CuHg3Be3AlTe8 in P-4 was studied in r2SCAN+rVV10, where its volume of the conventional unit cell equals 441.3 Å³ and its number of formula units Z equals 1.
AsTe in C2 was studied in r2SCAN+rVV10, where its volume of the conventional unit cell (8 atoms) equals 256.0 Å³.
Within r2SCAN+rVV10, MgFe2O3 in Immm is found to have a volume of the conventional unit cell (Z = 2) of 113.4 Å³.
Within r²SCAN, PdAg2Au in I4/mmm is found to have a volume of the conventional unit cell (Z = 2) of 133.2 Å³ and a volume per atom of 16.65 Å³.